Calculated properties

DFT (r2SCAN) gives Zr3Au4Zn2 (C2/m, No. 12) a N_4d(EF) of Zr in states/(eV·Zr atom) of 0.56, a N_5d(EF) of Au in states/(eV·Au atom) of 0.058 and a N_3d(EF) of Zn in states/(eV·Zn atom) of 0.007.
hybrid DFT (HSE06) predicts that a (010)-oriented CsVF4 surface (P2/c, No. 13) (top layer Cs, then Cs and 4 F, from the bulk band edges) has a surface ionization energy of 4.51 eV.
hybrid DFT (HSE06) predicts that NaTl3F6 (Fm-3m, No. 225) has a theoretical VBM–CBM gap of 4.87 eV.
DFT (r2SCAN) gives PtAuSn4 (P4/mmm) an interband ε2 at 0.5 eV of 76, an interband ε2 at 0.75 eV of 37, an interband ε2 at 1 eV of 32, an interband ε2 at 1.25 eV of 33, an interband ε2 at 1.5 eV of 31 and an interband ε2 at 2 eV of 22.
r2SCAN+rVV10 with HSE06 band edges predicts that the cubic SrTiO3(110)/half-Heusler LiZnP(110) interface has a hole barrier from SrTiO3 into LiZnP of -3.04 eV and an electron barrier from LiZnP into SrTiO3 of -1.56 eV.
DFT (PBEsol) predicts that Co5Al4Si (P4/mmm, No. 123) has a cell volume per atom of 11.1 Å^3/atom.
DFT (r2SCAN) gives SrRh2Cu4 (I4/mmm, No. 139) a real part of the relative permittivity at 633 nm of -4.4 and an imaginary permittivity ε″ at 633 nm of 19.
r2SCAN + SOC predicts that electrons in the conduction band of BeCdSn2As4 (I-42m, No. 121) (remark: The undoped crystal's own electrons and holes change the coefficient by 10 μV/K or more up to 10¹⁸ per cm³ at 600 K and up to 10¹⁹ at 900 K, and the second set's often at heavier doping and lower temperature too. Those values hang on the gap, and on giving electrons and holes the same relaxation time. r2SCAN usually makes a gap too narrow. HSE06 gives these bands a gap of 0.60 eV) has a max. power factor/τ (T = 300 K) of 3.9 ×10¹⁰ W/(m K² s), a max. power factor/τ (T = 600 K) of 11 ×10¹⁰ W/(m K² s) and a max. power factor/τ (T = 900 K) of 21 ×10¹⁰ W/(m K² s).
DFT (r2SCAN) predicts that Rb3Nd2TbO6 (C2/m, No. 12) has an average volume of rubidium atoms by Bader partitioning of 24.1 Å3, an average volume of neodymium atoms by Bader partitioning of 17.3 Å3, an average volume of terbium atoms by Bader partitioning of 14.6 Å3 and an average volume of oxygen atoms by Bader partitioning of 16.5 Å3.
DFT (r2SCAN) gives Ti2NbIr (P42/mmc) a Curie–Weiss temperature of 142 K.
r2SCAN+rVV10 predicts that the orthorhombic BaCeO3(001)/tetragonal InGaSb2(100) [zincblende (110)] interface, lattice match 3 has an interfacial work of separation of 1.18 J/m2, a minimum atom–atom distance between film and substrate of 1.88 Å and an interface dipole of -1.88 eV.
PET-OMat-S (machine-learned potential) predicts that ordered In0.375Ga0.625P0.875Sb0.125 (Pm, No. 6) has a lowest zone-centre optic mode frequency (negative when imaginary) of 28.82 cm-1.
r2SCAN+rVV10 gives C3H7N2NaO5 (P2_12_12_1, No. 19) a me* along b of 3.8 m_e and an electron mass parallel to the a-axis of 4.0 m_e.
r2SCAN+rVV10 predicts that the orthorhombic NbB(001)/hexagonal MoSe2(0001) interface (remark: this method failed a lab check: work of separation) has an interfacial work of separation of 1.04 J/m2.
r2SCAN+rVV10+SOC predicts that 1T-MnSe2 has a net spin moment of 1.01 μ_B/atom. In experiments on MnSe2 (P-3m1), the saturation moment per atom is 1.3 μB (monolayer, film, approximate, MBE-grown on GaSe-seeded GaAs).
r2SCAN+rVV10 gives Y3In3HfSe8 (R-3m, No. 166) a square root of the per-axis mean-square displacement (MSD) of Y at 298 K of 0.098 Å, a square root of the per-axis mean-square displacement (MSD) of In at 298 K of 0.167 Å, a square root of the per-axis mean-square displacement (MSD) of Hf at 298 K of 0.095 Å and a square root of the per-axis mean-square displacement (MSD) of Se at 298 K of 0.100 Å.